Calculated properties

Formula; Space group; Functional; Result
Al4Si; I4/m, no. 87; HISS; "volume of the conventional unit cell 155.2 Å³; number of atoms in the cell 10"
AuHgIS; P2_1/m, no. 11; r2SCAN+D4; "volume of the conventional unit cell 239.4 Å³; number of formula units Z 2"